Calculated properties

## MnZr(BO3)2 (R-3, rhombohedral)
r2SCAN+U results
mean spins with what they induce (Mn): 5 μB

## Ca3Ir6P5 (Pmmn, orthorhombic)
r2SCAN meta-GGA results
volume: 16.4 Å³/atom

## Ta5Ni21Pt5Te10 (I-4)
r2SCAN meta-GGA results
net moment: 0.00 μB/atom

## C3H16N2O8P2 (C2/c, monoclinic)
r2SCAN+rVV10 results
mean Bader basin volume (C): 8.1 Å³
mean Bader basin volume (H): 3.4 Å³
mean Bader basin volume (P): 2.9 Å³
mean Bader basin volume (O): 16.4 Å³
mean Bader basin volume (N): 12.6 Å³

## Ti2TcOs (Fm-3m, cubic)
r2SCAN+rVV10 results
energy of formation: -0.69 eV/atom

## Rb3Ag2MgBr9 (P-3m1)
r2SCAN+rVV10 results
energy of formation: -1.27 eV/atom

## Sr2LaMn2O7 (I4mm)
r2SCAN+U results
spin polarisation of current: 100 %

## Na3PrPm2S6 (C2/m, monoclinic)
r2SCAN shifted to the HSE06 gap results
refractive index at long wavelengths: 2.24
electronic permittivity: 5.01
refractive index at 589 nm: 2.36
birefringence at long wavelengths: 0.123
birefringence at 589 nm: 0.152
Abbe number: 13

## Rb3PbMg2F9 (P-3m1)
r2SCAN meta-GGA results
hole mass (in the ab plane): 3.6 m_e

## La6PSe2S3 (C2/m, monoclinic)
r2SCAN+rVV10 results
energy of formation: -2.32 eV/atom

## GeO (Pmn2_1, orthorhombic), T/K = 600
r2SCAN+rVV10 results
median speed (heat carriers along the worst direction): 1.3 km/s
median lifetime (heat carriers along the worst direction): 14 ps

## Zn2AsCl (I-42d, tetragonal)
HSE06 hybrid DFT results
calculated least direct gap: 2.40 eV
calculated band gap with spin-orbit coupling: 2.24 eV